r2SCAN run on Ba₃La (P6̄m2, #187) finished: net magnetization = 0.00 μB per atom
r2SCAN run on Pd₄Au₃Zn (I4/mmm, #139) finished: bare intraband plasma frequency ħω_p = 5.29 eV, smallest eigenvalue of the unscreened plasma frequency tensor = 5.14 eV, negative of the ratio of the real to the imaginary part of the permittivity at 633 nm = 0.47, solar absorptivity of the opaque material = 35 %, daylight transmission at 10 nm thickness = 27 %, width of the hyperbolic frequency range = 0.00 eV
r2SCAN+U run on NpPuO₄ (R3̄m, #166) finished: energy above the convex hull = 0.0 meV per atom, crystal density = 11.36 g/cm3
PBEsol+DMFT run on NaNbS2 (P-6m2) finished: highest long-lived on-site d-electron moment in the paramagnetic (PM) phase = 0.000 μB, largest unscreened (instantaneous) d-shell local moment = 1.658 μB
r2SCAN run on Hf₃C₂O (C2/m, #12) finished: average interband ε_2 from 800 to 2500 nm = 28.4, spectrally averaged (700–1350 nm) volume-normalised absorption of a small nanosphere in water = 5.6 μm² per μm³, spectrally averaged (400–700 nm) volume-normalised absorption of a small nanosphere in water = 30.8 μm² per μm³
r2SCAN run on TiFeCo₂Ir₂Al₂ (P4̄m2, #115) finished: calculated total gap width in the non-metallic spin channel = 0.70 eV
r2SCAN and HSE06 run on SrGd₂O₄ (Fd3̄m, #227) finished: static ε_r = 14.9
PBEsol run on MgFe₂O₃ (C2/m, #12) finished: net magnetization = 1.33 μB per atom